{"formula": "triclinic MoO(OH)3", "sg": "P1, #1", "xc": "r2SCAN+U+rVV10", "largest atomic moment [μB]": 0.44, "magnetisation [T]": 0.15, "lead of parallel spins over the best other order [meV per magnetic atom]": 1}